At2 Sr1 (P3̄m1) was studied in r2SCAN+rVV10, where its hull distance equals 0.0 meV per atom, its crystal density equals 5.85 g/cm^3 and its formation enthalpy with spin-orbit coupling equals -1.521 eV atom⁻¹.
H8 I6 N2 Re1 (P4/mnc) was studied in r2SCAN+rVV10, where its hull distance equals 8 meV per atom, its atomisation energy per atom equals 3.01 eV atom⁻¹, its crystal density equals 4.62 g/cm^3 and its formation enthalpy with spin-orbit coupling equals -0.353 eV atom⁻¹.
C₈H₆Br₂O (P2₁2₁2₁) was studied in r2SCAN+rVV10, where its hull distance equals 216 meV per atom, its atomisation energy per atom equals 4.89 eV atom⁻¹ and its crystal density equals 2.25 g/cm^3.
Within r2SCAN+rVV10, C6H3I3 (P212121) is found to have a hull distance of 263 meV per atom, an atomisation energy per atom of 4.62 eV atom⁻¹, a crystal density of 3.45 g/cm^3 and a formation enthalpy with spin-orbit coupling of 0.187 eV atom⁻¹.
Ce1 Na3 S6 Sm2 (C2/m) was studied in DFT (r2SCAN) (remark: 4f levels left out), where its hull distance equals 1 meV per atom, its crystal density equals 4.03 g/cm^3 and its total magnetic moment without the Sm 4f contribution equals 1 μB per formula unit.
Br7 Cs3 V1 (P4/mbm) was studied in r2SCAN+U+rVV10, where its hull distance equals 48 meV per atom and its crystal density equals 4.19 g/cm^3.
Within DFT (r2SCAN), Ba2AuScO6 (Fm-3m) is found to have a hull distance of 1 meV per atom, an atomisation energy per atom of 5.17 eV atom⁻¹, a crystal density of 7.41 g/cm^3 and a formation enthalpy with spin-orbit coupling of -2.337 eV atom⁻¹.
Within r2SCAN+rVV10, Am2 Ce1 Po3 (Immm) (remark: One compound that might be among its lowest competing phases, Ce2Po (structure by analogy, space group Pnma, with 36 atoms in its primitive cell), went uncalculated, so the energy above the hull may be too low) is found to have a hull distance of 0.0 meV per atom.
Cl6 In1 Li1 Pa1 (P3̄1c) was studied in r2SCAN+rVV10, where its hull distance equals 22 meV per atom, its atomisation energy per atom equals 4.06 eV atom⁻¹, its crystal density equals 3.52 g/cm^3 and its formation enthalpy with spin-orbit coupling equals -1.946 eV atom⁻¹.
LaAsP4 (P21/m) was studied in DFT (r2SCAN), where its hull distance equals 4 meV per atom, its atomisation energy per atom equals 4.06 eV atom⁻¹ and its crystal density equals 4.05 g/cm^3.
Within DFT (r2SCAN), K1 O8 Ta1 V2 (Pnma) is found to have a hull distance of 0.0 meV per atom, an atomisation energy per atom of 6.13 eV atom⁻¹, a crystal density of 4.10 g/cm^3 and a formation enthalpy with spin-orbit coupling of -2.722 eV atom⁻¹.
F4 O1 Rb2 S1 (Cmcm) was studied in DFT (r2SCAN), where its hull distance equals 10 meV per atom, its atomisation energy per atom equals 3.61 eV atom⁻¹ and its crystal density equals 3.51 g/cm^3.
Within r2SCAN+U, Co1 O9 Ra3 Ta2 (P3̄m1) is found to have a hull distance of 0.0 meV per atom, a crystal density of 9.62 g/cm^3 and a formation enthalpy with spin-orbit coupling of -3.050 eV atom⁻¹.
C₉H₂₄Al₂N₂ (P2/c) was studied in r2SCAN+rVV10, where its hull distance equals 227 meV per atom, its atomisation energy per atom equals 4.02 eV atom⁻¹ and its crystal density equals 1.14 g/cm^3.
Within r2SCAN+U+rVV10, CsMnMoCl6 (P312) is found to have a hull distance of 30 meV per atom and a crystal density of 2.92 g/cm^3.
Ti3BrCl7 (P1) was studied in r2SCAN+U+rVV10, where its hull distance equals 7 meV per atom and its crystal density equals 2.98 g/cm^3.
Cl3 Cs1 I1 (I4/mmm) was studied in r2SCAN+rVV10, where its hull distance equals 94 meV per atom, its atomisation energy per atom equals 2.35 eV atom⁻¹, its crystal density equals 3.15 g/cm^3 and its formation enthalpy with spin-orbit coupling equals -1.124 eV atom⁻¹.
Ba1 Cr1 Li3 N3 (R3̄) was studied in DFT (r2SCAN), where its hull distance equals 54 meV per atom, its atomisation energy per atom equals 3.84 eV atom⁻¹ and its crystal density equals 4.21 g/cm^3.
Within DFT (r2SCAN), La2Hf2O7 (P21) is found to have a hull distance of 40 meV per atom, an atomisation energy per atom of 7.49 eV atom⁻¹, a crystal density of 7.91 g/cm^3 and a formation enthalpy with spin-orbit coupling of -3.807 eV atom⁻¹. Measurements on La2Hf2O7 (pyrochlore, Fd-3m) find a density of 7.84 g/cm³.
Within r2SCAN+rVV10, Cr1 Fr4 Te4 (I4̄2m) is found to have a hull distance of 63 meV per atom, a crystal density of 5.43 g/cm^3 and a formation enthalpy with spin-orbit coupling of -0.903 eV atom⁻¹.
Na1 O4 Rb1 Zn3 (Cm) was studied in DFT (r2SCAN), where its hull distance equals 8 meV per atom, its atomisation energy per atom equals 3.53 eV atom⁻¹ and its crystal density equals 4.97 g/cm^3.
Rb2VCl5 (Fmm2) was studied in r2SCAN+U+rVV10, where its hull distance equals 69 meV per atom and its crystal density equals 2.72 g/cm^3.
In1 O6 Tl3 (R3̄) was studied in DFT (r2SCAN), where its hull distance equals 19 meV per atom, its atomisation energy per atom equals 3.60 eV atom⁻¹, its crystal density equals 9.47 g/cm^3 and its formation enthalpy with spin-orbit coupling equals -1.001 eV atom⁻¹.
Within r2SCAN+rVV10, C₂₆H₂₄CuF₂N₄O₈ (P1̄) is found to have a hull distance of 223 meV per atom, an atomisation energy per atom of 5.05 eV atom⁻¹ and a crystal density of 1.65 g/cm^3.
Within r2SCAN+rVV10, Sr6 Te5 (C2/m) is found to have a hull distance of 55 meV per atom, an atomisation energy per atom of 4.00 eV atom⁻¹, a crystal density of 4.45 g/cm^3 and a formation enthalpy with spin-orbit coupling of -1.792 eV atom⁻¹.
Cs2LiLuCl6 (Fm-3m) was studied in r2SCAN+rVV10, where its hull distance equals 0.0 meV per atom, its atomisation energy per atom equals 4.08 eV atom⁻¹ and its crystal density equals 4.01 g/cm^3.
Within r2SCAN+rVV10, Ge2 Hg3 K2 Se8 (Aea2) is found to have a hull distance of 0.0 meV per atom, an atomisation energy per atom of 2.85 eV atom⁻¹, a crystal density of 5.63 g/cm^3 and a formation enthalpy with spin-orbit coupling of -0.599 eV atom⁻¹. When Ge2 Hg3 K2 Se8 (orthorhombic) is measured, the density is 5.659 g/cm³ (X-ray density).
O19 Rb2 Si8 Zn2 (C2) was studied in DFT (r2SCAN), where its hull distance equals 1 meV per atom, its atomisation energy per atom equals 5.88 eV atom⁻¹ and its crystal density equals 3.23 g/cm^3.
Within r2SCAN+rVV10, Ag2 Bi1 Cs1 S3 (P2₁/c) is found to have a hull distance of 0.0 meV per atom, an atomisation energy per atom of 3.29 eV atom⁻¹, a crystal density of 5.92 g/cm^3 and a formation enthalpy with spin-orbit coupling of -0.545 eV atom⁻¹.
Dy1 P1 S1 Se3 (P1̄) was studied in r2SCAN+rVV10 (remark: 4f levels left out), where its hull distance equals 12 meV per atom and its crystal density equals 4.84 g/cm^3.
Br10 La6 Mn1 (P1̄) was studied in r2SCAN+rVV10, where its hull distance equals 41 meV per atom, its atomisation energy per atom equals 4.37 eV atom⁻¹ and its crystal density equals 5.01 g/cm^3.
Within DFT (r2SCAN), Cl1 O8 Sc1 Tc2 (P3̄m1) is found to have a hull distance of 9 meV per atom, an atomisation energy per atom of 5.23 eV atom⁻¹ and a crystal density of 3.49 g/cm^3.